Computed values

Compound  Space group  Method  Remark  Result
PbSn4S5  I4/mmm  DFT (PBE)  -  volume of the conventional unit cell (20 atoms) 518.5 Å³; volume per atom 25.93 Å³
CaGaGeH  P3m1  PET-OMAD-S (machine-learned potential)  -  volume of the conventional unit cell 67.72 Å³; number of atoms in the cell 4
monoclinic Li$_3$ScTiS$_5$  Cm  vdW-DF3-opt2  -  volume of the conventional unit cell (20 atoms) 332.4 Å³; volume per atom 16.62 Å³
cubic CrReO$_4$  P-43m  PET-OMat-S (machine-learned potential)  -  volume of the conventional unit cell (6 atoms) 88.11 Å³; volume per atom 14.69 Å³
rhombohedral SnCSi$_6$  R3m  MACE-MPA-0 (machine-learned potential)  -  volume of the conventional unit cell (hexagonal axes, 24 atoms) 453.8 Å³; volume per atom 18.91 Å³
cubic Na$_8$S$_3$O  Pm-3m  DFT (PBEsol)  -  volume of the conventional unit cell 248.1 Å³; number of atoms in the cell 12
trigonal Zr$_2$CN  P-3m1  PET-MAD-S 1.6 (machine-learned potential)  -  volume of the conventional unit cell (Z = 1) 50.15 Å³; volume per atom 12.54 Å³
tetragonal Au1 Br2 Cs1 I1  I4/mmm  GAM  -  volume of the conventional unit cell 844.2 Å³; number of formula units Z 4
monoclinic TcNi$_2$B$_2$  C2/m  r2SCAN meta-GGA  -  volume of the conventional unit cell (Z = 4) 182.8 Å³
TiWNi2Si2  P21/m  r2SCAN meta-GGA  -  volume of the conventional unit cell 152.7 Å³; number of atoms in the cell 12
tetragonal ordered InP$_{0.5}$As$_{0.5}$  P-4m2  DFT (PBEsol)  -  volume of the conventional unit cell 107.0 Å³; number of atoms in the cell 4
tetragonal PdNiAuZn  P4$_2$/mmc  DFT (PBE)  doubtful: the cells may differ in a second way, such as a distortion that only some of them made, so their differences needn't come from the stated change  volume of the conventional unit cell (Z = 2) 114.8 Å³